DFT results

| Formula | Symmetry | System | Theory | Remark | Average outward displacement of the defect's nearest neighbors [Å] | Largest displacement magnitude among host-lattice atoms [Å] |
|---|---|---|---|---|---|---|
| GaAl₃N₂As₂ | Pm | neutral N monovacancy (next to 4 Al), simulation box of 32 atoms | DFT (r2SCAN) | - | 0.007 | 0.256 |
| Ca₆GeO₈ | Fm3̄m | neutral O monovacancy (6-fold site), simulation box of 30 atoms | DFT (r2SCAN) | - | 0.032 | 0.039 |
| YSc₅AlN₇ | Cm | neutral N monovacancy (site 1 of 7), simulation box of 28 atoms | DFT (r2SCAN) | - | 0.079 | 0.090 |
| Bi₂OS₂ | Cmc2₁ | neutral S monovacancy (3-fold site), simulation box of 30 atoms | DFT (r2SCAN) | - | -0.226 | 0.344 |
| Cd₄Zn₄S₅Te₃ | P3m1 | neutral Te monovacancy (next to 1 Cd and 3 Zn), simulation box of 48 atoms | hybrid DFT (HSE06) | - | -0.406 | 0.816 |
| tavorite-type HFeSO₅ | C2/c | neutral O monovacancy (site 2 of 3), simulation box of 32 atoms | DFT (r2SCAN) | not the ground state | -0.188 | 0.568 |
| ZnGa₂S₂Te₂ | P1 | neutral antisite Ga on the Zn sublattice, simulation box of 35 atoms | DFT (r2SCAN) | - | 0.041 | 0.095 |
| Ga₄Al₄N₇P | Cm | neutral Ga monovacancy (site 2 of 4), simulation box of 32 atoms | DFT (r2SCAN) | - | 0.185 | 0.270 |